Calculated properties

Q: What does r2SCAN give for IrMg<sub>8</sub>Ni<sub>2</sub> in C2/m?
A: The plasma frequency is 4.52 eV, the rms Fermi velocity is 6.10 ×10⁵ m/s, the resistivity times mean free path is 15.4 ×10⁻¹⁶ Ω m², the lowest plasma frequency is 3.95 eV, the highest plasma frequency is 4.79 eV and the resistivity times mean free path along best axis is 13.7 ×10⁻¹⁶ Ω m².

Q: What does r2SCAN give for Sc2Pd3Al in P-3m1?
A: The mean Bader charge (Sc) is 1.62 e, the mean Bader charge (Pd) is -1.48 e and the mean Bader charge (Al) is 1.20 e.

Task: estimate the HSE06 result for BiGaSe<sub>3</sub> in Ama2.
Answer: computed band gap 1.90 eV

Q: What does r2SCAN give for Ca<sub>4</sub>P<sub>8</sub>Sr in C2/m?
A: The mean electron mass is 0.62 m_e.

Task: estimate the HSE06 result for ordered Zr<sub>0.5</sub>Ti<sub>0.5</sub>C in P-3m1.
Answer: volume 11.5 Å³/atom

Task: estimate the r2SCAN+rVV10 result for GeN2Br2 in C2/m.
Answer: energy of formation -0.34 eV/atom

Task: estimate the r2SCAN+rVV10 shifted to the HSE06 gap result for AgBrH<sub>3</sub>N in P2<sub>1</sub>/m.
Answer: refractive index at long wavelengths 1.90, electronic permittivity 3.60, refractive index at 589 nm 1.95, birefringence at long wavelengths 0.032, birefringence at 589 nm 0.037 and Abbe number 27

Q: What does HSE06 give for BiRb<sub>3</sub>Sb<sub>2</sub>Sn in Cm?
A: The computed band gap is 0.06 eV.